Simulation summary

Crystal & Space group & Case & Theory & Remark & Result & measured \\
\hline
zinc blende InP & - & Ga dopant on a P site & HSE06 & - & net spin moment at charge +4 0 μ_B; net spin moment at charge -1 1 μ_B; net spin moment at charge -2 0 μ_B & - \\
Zr3Pd2Zn & P4/mmm, No. 123 & - & r2SCAN & - & hyperbolic spectral bandwidth Δ(ħω) 0.00 eV; interband ε_2 averaged over 800–2500 nm 46 & - \\
BaBi2S4(1 3 0) & Cmcm, No. 63 & terminated by BaS over 2 S, from the bulk band edges & r²SCAN+rVV10 & - & surface ionization potential (IP) 4.67 eV & - \\
CuHgInTe3 & Cc, No. 9 & - & r²SCAN with independent particles and HSE06's gap & - & polarization anisotropy of the absorption onset 0.10 eV; electronic contribution to the relative permittivity at the independent-particle level 10.76; photovoltaic efficiency limit for an absorber thickness of 500 nm 22.8 %; linear absorption coefficient at a wavelength of 589 nm 16.80 per μm & - \\
a-(HfO2)0.78(Al2O3)0.22 & - & - & r2SCAN & a learned potential made the glass & static relative permittivity 16.408 & - \\
Sr2Ir2GaSn3 & Cm, No. 8 & - & r2SCAN & - & EFG tensor eigenvalue V_zz for Ga 10.8 ×10²¹ V/m²; Ga-site field-gradient asymmetry parameter 0.04; absolute value of the nuclear quadrupole coupling constant of gallium 44.6 MHz; position of the highest-frequency peak in the gallium NQR spectrum 22.3 MHz & - \\
RbAgNpTe3 & Cmcm, No. 63 & - & r²SCAN+rVV10 & - & electron effective mass along the a axis 2.5 m0; conduction-band effective mass along c 12 m0; electron effective mass along b 12 m0 & - \\
Tl3USe3 & P2_1/m, No. 11 & - & r²SCAN+rVV10 & - & Fermi-level density of states 0.24 per eV per atom & - \\
Sc2O & I41/amd & - & r2SCAN & - & work of adhesion W_ad on Al(001) (r2SCAN) 2.01 J m-2; γ_int with Al(001) (r2SCAN) 0.26 J m-2; r2SCAN wetting ratio with Al(001) 0.94 & - \\
Zr2CoAu & P4/mmm, No. 123 & - & r2SCAN & - & maximum ρλ over the transport axes 31.5 ×10⁻¹⁶ Ω m² & - \\
Al3(As4O6)(AsO4)3 & P-43n, No. 218 & - & r2SCAN & - & K_0 57 GPa & - \\
Tutton's salt Rb2Fe(SO4)2·6H2O & - & - & r²SCAN+U & - & shear modulus 9.6 GPa; Young's modulus E 25.6 GPa; Poisson's coefficient ν 0.34; density 2.54 g/cm^3; modulus of hydrostatic compression 25.8 GPa; elastic anisotropy (universal index) 0.69 & density 2.516 g/cm³ \\
YTiP2 & R-3m, No. 166 & - & r2SCAN & - & density 4.393 g/cm^3; average nearest-neighbor distance 2.608 angstrom; unit cell dimension a 3.750 angstrom; c-axis length 18.51 angstrom; mean bond length between the Ti site and its 6 nearest neighbours 2.553 angstrom & - \\
HfO2/crystalline Rh3Hf interface, with 2 O/nm² at the interface & - & - & r2SCAN & a learned potential made the glass & Φ_m of the separated electrode 4.964 eV; unrelaxed W_sep 3.479 J m-2 & - \\
Sr2Au3Al & Pmm2, No. 25 & - & HSE06 & - & mean atomic volume 25.8 Å3/atom & - \\
BiInO3 & Pnma, No. 62 & Bi vacancy defect & r²SCAN with HSE06 band edges & further charges may be stable; The perfect crystal gains by a distortion that a defect or a carrier set off in another calculation, so it is probably unstable at 0 K, and these numbers are for the undistorted form & trap level E_t − E_v (-/+) 0.83 eV; trap depth E_c − E_t (-/+) 2.86 eV; trap level E_t − E_v (3-/-) 0.93 eV; trap depth E_c − E_t (3-/-) 2.76 eV & - \\
Ca3Y & P-6m2, No. 187 & - & r2SCAN & - & maximum ρλ over the transport axes 124 ×10⁻¹⁶ Ω m² & - \\
Ga2Al3P3As2 & R3m & +0.5% biaxial strain in the (0001) plane & HSE06 & - & calculated bandgap 1.96 eV & - \\
Pm-3m ZrRu (100)/Fm-3m TiC (100) interface & - & - & r²SCAN+rVV10 & - & work of separation (WoS) 3.25 J m-2; minimum distance across the interface d_min 2.07 angstrom; contact potential across the interface -0.512 eV & - \\
Pd7In & Fm-3m, No. 225 & - & LDA & - & mean atomic volume 14.6 Å3/atom & - \\
NbAu5 & Cmmm, No. 65 & -1% (001) biaxial strain & r²SCAN+SOC & - & density of states N(E) averaged over approximately E_F ± 0.2 eV 0.826 states/eV per atom; elastic strain energy 0.947 meV/atom; mean in-plane stress (negative in compression) -0.796 GPa & - \\
NaMgScCl6 & P-31c & - & r²SCAN+rVV10 & - & nearest-neighbour bond length d(Mg–Cl) 2.49 angstrom; nearest-neighbour bond length d(Sc–Cl) 2.49 angstrom; nearest-neighbour bond length d(Na–Cl) 2.79 angstrom & - \\
BaAu2Se2 & I4_1/amd, No. 141 & - & r²SCAN + SOC & - & a-axis Seebeck coefficient α_a (undoped, T = 900 K) -84 μV/K; thermoelectric power of the undoped crystal parallel to the c axis at 900 K -870 μV/K & - \\
Ru4CuAl5 & P4/mmm, No. 123 & - & AM05 & - & density of states N(E) averaged over approximately E_F ± 0.2 eV 0.593 states/eV per atom & - \\
CeNiIn & P-62m, No. 189 & - & r2SCAN & - & mean atomic volume 21.2 Å3/atom & - \\
Ti2NbWN2 & P4mm & - & HSE06 & - & calculated bandgap 0.00 eV & - \\
Fe2GeSi(0 0 1) & P4/mmm, No. 123 & - & the study of adsorption in HSE06 (starting from r²SCAN's structures) & - & H adsorption energy (HSE06) -0.28 eV & - \\
Rb2ZrClBr5 & I4mm & - & HSE06 & - & ΔE_f -1.89 eV atom⁻¹ & - \\
Cs2Cd2SnTe4 & C2/m & - & r2SCAN & - & effective mass of electrons 0.34 m0 & - \\
SrTiTeO6 & P312 & - & HSE06 & - & electronic dielectric constant 3.53; refractive index 1.88; birefringence Δn 0.269; normal-incidence reflectivity from ε_∞ 0.093; clamped-ion polarisability 13.7 Å³ per formula unit & - \\
LaTh3As4 & Cmmm, No. 65 & - & r²SCAN+rVV10 & - & hyperbolic spectral bandwidth Δ(ħω) 0.00 eV; interband ε_2 averaged over 800–2500 nm 1.7 & - \\
TaPO5 & P4/nmm, No. 129 & - & PBEsol & - & ΔE_f -2.63 eV atom⁻¹ & - \\